Task: estimate the r2SCAN+U result for monoclinic Mn2VO5 (space group #9).
Answer: unit-cell volume (32 atoms) 331.5 Å³ and volume per atom 10.36 Å³

Q: What does GGA-PBEsol give for rhombohedral MoPd3 (space group #166)?
A: The volume of the conventional unit cell (hexagonal axes, 12 atoms) is 175.8 Å³ and the volume per atom is 14.65 Å³.

Task: estimate the r2SCAN+rVV10 result for rhombohedral TlAsTe2 (space group #160).
Answer: volume of the conventional unit cell (hexagonal axes) 364.9 Å³ and number of atoms in the cell 12

Q: What does LDA give for rocksalt niobium monocarbide (space group #225)?
A: The cell volume V is 86.10 Å³ and the number of atoms in the cell is 8.

Q: What does r²SCAN give for trigonal CsVMo2O8 (space group #164)?
A: The unit-cell volume is 225.4 Å³ and the number of formula units Z is 1.

Task: estimate the r²SCAN result for U4CN3 (space group Pm-3m).
Answer: conventional cell volume 120.1 Å³, number of formula units Z 1 and volume per atom 15.01 Å³

Q: What does vdW-DF-cx give for orthorhombic I (space group Cmce)?
A: The conventional cell volume is 309.9 Å³ and the number of atoms in the cell is 8.

Q: What does GGA-PBEsol give for Cu8Ni4InSn3 (space group I4mm)?
A: The cell volume V is 424.8 Å³ and the number of formula units Z is 2.

Q: What does r2SCAN+rVV10 give for monoclinic La4SiAs2Se (space group #10)?
A: The unit cell volume (8 atoms) is 235.0 Å³.

Q: What does r2SCAN+D3(BJ)-ATM give for C6H2B2Cl2Se4 (space group P-1)?
A: The unit-cell volume is 309.9 Å³ and the number of formula units Z is 1.

Q: What does HSE give for hexagonal CuAl2Si (space group #194)?
A: The unit cell volume is 125.0 Å³ and the number of atoms in the cell is 8.

Task: estimate the r²SCAN result for Na2InGaS4 (space group I-4).
Answer: unit-cell volume (16 atoms) 394.0 Å³

Q: What does OFR2 give for C15 TaV2 (space group #227)?
A: The unit cell volume is 353.3 Å³, the number of atoms in the cell is 24 and the volume per atom is 14.72 Å³.

Q: What does r²SCAN give for Sr2CaIn2As4 (space group C2/m)?
A: The volume of the conventional unit cell is 493.9 Å³ and the number of atoms in the cell is 18.

Q: What does GGA-PBE give for orthorhombic strontium chloride (space group #58)?
A: The cell volume (6 atoms) is 205.4 Å³.

Task: estimate the HSE06+D3 result for α-Fe2O3 (space group R-3c).
Answer: unit cell volume (hexagonal axes) 297.0 Å³ and number of atoms in the cell 30